Computed values

Sr2FeO3 [Immm]
functional: HISS
remark: doubtful
lowest q = 0 optical phonon frequency ν_opt (minus sign if imaginary): 107.8 cm-1

Cr3Pt4 [I4/mmm]
functional: DFT (r2SCAN)
average volume per atom: 13.7 Å^3/atom

HgCd2Te3 [Cmc21, no. 36]
functional: r2SCAN+rVV10 and r2SCAN
remark: signs depend on the cell's orientation
piezoelectric constant d15: -7.0 pC/N
piezoelectric constant d24: -7.2 pC/N
piezoelectric constant d31: -2.3 pC/N
piezoelectric constant d32: -1.7 pC/N
piezoelectric constant d33: 2.9 pC/N

SnNb3Se6 [P6322, no. 182]
functional: DFT (r2SCAN)
Sn 5s partial density of states at the Fermi level per eV per Sn atom: 0.022
Sn 5p partial density of states at the Fermi level per eV per Sn atom: 0.10
Nb 4d partial density of states at the Fermi level per eV per Nb atom: 0.91
Se 4p partial density of states at the Fermi level per eV per Se atom: 0.090

Y2(CO3)2(C2O4)·2H2O [Cmcm, no. 63]
functional: r2SCAN+rVV10
E_hull: 4 meV atom⁻¹
E_coh: 5.72 eV per atom
crystallographic density Dx: 2.54 g/cc

HgSbAs [R3m, no. 160], electrons in the conduction band
functional: HSE06 + SOC
S (900 K, doping 1e+18 cm⁻³): -45 uV/K
S (900 K, doping 1e+19 cm⁻³): -45 uV/K
S (900 K, doping 1e+20 cm⁻³): -47 uV/K
S (900 K, doping 1e+21 cm⁻³): -51 uV/K

Ca2Pd7ZnP3(0 0 1) surface [I-4m2, no. 119]
functional: RPBE
nitrogen adsorption energy calculated with the RPBE functional: -0.25 eV

SnV3O9 [Cc, no. 9]
functional: r2SCAN+U
remark: without LO-TO splitting
maximum zone-center phonon frequency (no LO-TO splitting): 1008 cm-1

Sr2CoO2Br2 [I4/mmm, no. 139], Cl replacing O (Cl_O), substitution level 1/10
functional: BEEF-vdW
remark: doubtful: it includes the strain energy of another functional's geometry
substitution energy: 2.13 eV

LiTlPaSe3 [P21/m, no. 11]
functional: hybrid DFT (HSE06)
calculated minimum direct band gap: 2.25 eV

NbMoAs2 [Imm2, no. 44]
functional: DFT-PBEsol
lowest q = 0 optical phonon frequency ν_opt (minus sign if imaginary): 140.8 cm-1
λ: 0.303
electron mean free path at 300 K: 7.690 nm

Cu(001) on CaO(110) (rock salt structure)
functional: r2SCAN+rVV10
remark: this method failed a lab check: a work of adhesion's change between two substrates
interfacial work of separation: 1.66 J m-2
adhesion work (no more than twice the surface energy of the metal): 1.66 J m-2
wetting angle: 100 degrees